HfOS (P2_13, no. 198) / r²SCAN+D4 / density: 8.26 g/cm³ / energy above competing phases: -14 meV/atom
CrRu2Ga (Fm-3m, no. 225) / r2SCAN / density: 10.16 g/cm³
EuIn17SbSe8S9 (P3m1) / r²SCAN+rVV10 / density: 4.57 g/cm³ / energy above competing phases: 173 meV/atom / cohesive energy: 3.34 eV/atom
melt-quenched amorphous Sn16.3Zn15.5Ga8O60.2 / r²SCAN+rVV10 (remark: a learned potential made the glass) / density: 6.05 g/cm³